DFT-PBEsol run on PbSb2O6-type SrSb2O6 (P-31m) finished: volume of the unit cell (9 atoms) = 131.2 Å³
DFT-PBE run on ScLiK₂F₆ (Fm3̄m, no. 225) finished: volume of the conventional unit cell = 567.2 Å³, number of atoms in the cell = 40
DFT-HSE06 run on Mo₄W₄Nb₃Ta₃ (Cmmm, no. 65) finished: cell volume V = 461.0 Å³, number of atoms in the cell = 28
DFT (LDA) run on Sc₂S (P6₃mc, no. 186) finished: volume of the unit cell = 116.4 Å³, number of formula units Z = 2, volume per atom = 19.40 Å³
DFT-HSE06 run on Sr₅BaO₆ (C2/m, no. 12) finished: unit cell volume (24 atoms) = 428.7 Å³
DFT-r2SCAN run on WMo2Si6 (C222) finished: unit cell volume = 239.6 Å³, number of formula units Z = 2
CHGNet 0.3.0 (machine-learned potential) run on Pb₃SnSe₄ (Cmmm, no. 65) finished: conventional cell volume = 470.5 Å³, number of atoms in the cell = 16
DFT-PBEsol run on Pb₅Si₃ (Pm, no. 6) finished: cell volume V (Z = 1) = 256.6 Å³, volume per atom = 32.08 Å³
MACE-MPA-0 (machine-learned potential) run on IrPdSi₂ (P4mm, no. 99) finished: unit cell volume = 56.08 Å³, number of formula units Z = 1
DFT-r2SCAN run on LaPdAu (Cmcm) finished: volume of the conventional unit cell = 276.4 Å³, number of formula units Z = 4
DFT (LDA) run on Ge₂Y₂Te₅ (P3̄m1, no. 164) finished: cell volume (9 atoms) = 259.4 Å³
MS1 run on AlInZnS₄ (I4̄, no. 82) finished: cell volume V = 325.1 Å³, number of formula units Z = 2, volume per atom = 23.22 Å³
DFT-PBEsol run on Sc₄SbTe₃S (Cm, no. 8) finished: volume of the conventional unit cell = 447.3 Å³, number of formula units Z = 2
DFT (LDA) run on Ta2AlC MAX phase (P63/mmc) finished: unit-cell volume (8 atoms) = 111.4 Å³, volume per atom = 13.92 Å³
r2SCAN+U run on MnBrCl (Pmn2₁, no. 31) finished: cell volume = 149.2 Å³, number of formula units Z = 2, volume per atom = 24.86 Å³
vdW-DF3-opt2 run on Al₃IrMg₂ (R3̄m, no. 166) finished: volume of the conventional unit cell (hexagonal axes) = 300.7 Å³, number of atoms in the cell = 18